Simulation summary

crystal, space group, system, theory, result
ZnSn2Se4, C2, -, r2SCAN+rVV10, hole effective mass at 6° from the normal to the ab plane 0.21 mₑ; hole effective mass along the b axis 0.28 mₑ; effective mass of holes at 6° to the a-axis 0.80 mₑ
HfTiNbPb, P4mm, -, HSE06, "C13 88.25 GPa; C33 184.4 GPa; C44 70.13 GPa; VRH Poisson's ratio 0.302; speed of sound (longitudinal, polycrystalline) 4.292 km s⁻¹; speed of sound (shear waves, polycrystal) 2.285 km s⁻¹"
Pd6GeAs2, "P-62m, No. 189", -, r²SCAN, n(Pd 4d) per atom summed over filled states 9.2; centre of gravity of the occupied Pd 4d states with respect to the Fermi energy -3.51 eV; n(Ge 4s) per atom summed over filled states 1.4; centre of gravity of the occupied Ge 4s states with respect to the Fermi energy -10.04 eV; n(Ge 4p) per atom summed over filled states 2.8; centre of gravity of the occupied Ge 4p states with respect to the Fermi energy -4.79 eV
Sc2SiP, "Cmcm, No. 63", -, r²SCAN, ε′(633 nm) 9.1; imaginary part of the dielectric constant at a wavelength of 633 nm 13
ScZrAg6, "C2/m, No. 12", -, r²SCAN, volume 18.2 Å³/atom
Mg6STe5, P3m1, -, HSE06, lowest photon energy hν with α ≥ 10 μm⁻¹ 4.335 eV; reflectance at 589 nm 16.14 %; RI at 589 nm 2.343; optical constant k at λ = 589 nm 0.000; RI at 193 nm 2.175; optical constant k at λ = 193 nm 2.160
CrMoSiO6, "P4_2nm, No. 102", at a temperature of 300 K, r2SCAN+U, ω at 50% κph accumulation (100 nm grains) 147 1/cm; ω at 90% κph accumulation (100 nm grains) 311 1/cm
CrZn5, "Cmmm, No. 65", -, r²SCAN, mean Bader atomic volume of chromium 12.7 Å³; mean Bader atomic volume of zinc 14.5 Å³
Cu2MgSiSe2S2, "C2, No. 5", -, HSE06, "κL along a at 300 K (HSE06, BTE) 4.24 W/m-K; b-axis lattice thermal conductivity at 300 K (HSE06, phonon BTE) 4.19 W/m-K; lattice thermal conductivity along the c axis at 300 K (BTE, HSE06) 4.41 W/m-K; thermal-conductivity-weighted median phonon mean free path at 300 K from HSE06 BTE calculations 124.4 nm; mean phonon thermal conductivity κph at 300 K for isotopically pure material (Boltzmann transport, HSE06) 4.24 W/m-K; fractional four-phonon scattering rate Γ4/Γ_tot of heat-carrying phonons at 300 K from the HSE06 Boltzmann transport equation (BTE) 12.7 %"
Ti6Ru3ZnAl2 (101), "I4/mmm, No. 139", -, r²SCAN, γ_surf 1.94 J/m2
AmI2, "P2_1/c, No. 14", -, r2SCAN+rVV10, single-crystal elastic constant C11 22.8 GPa; single-crystal elastic constant C12 18.6 GPa; single-crystal elastic constant C13 13.3 GPa; single-crystal elastic constant C22 50.8 GPa; single-crystal elastic constant C23 13.1 GPa; single-crystal elastic constant C33 34.4 GPa
BaSr2Al2P4, "C2/m, No. 12", -, r2SCAN+rVV10, energy above the ground-state hull 120 meV atom⁻¹; E_coh per atom 4.16 eV/atom; calculated density 3.33 g/cm^3